DFT results

According to r²SCAN, Ga₅ZrSc₄ (space group P4/mmm) has an electrons per atom (filled shells, Sc 3d) of 1.9, a band centre from the Fermi level (filled shells, Sc 3d) of -1.84 eV, an electrons per atom (filled shells, Zr 4d) of 3.2, a band centre from the Fermi level (filled shells, Zr 4d) of -1.93 eV, an electrons per atom (filled shells, Ga 4s) of 1.2 and a band centre from the Fermi level (filled shells, Ga 4s) of -6.64 eV.
At the r²SCAN level, Au2ZnGa (space group P4/mmm) shows a volume of 16.5 Å³/atom.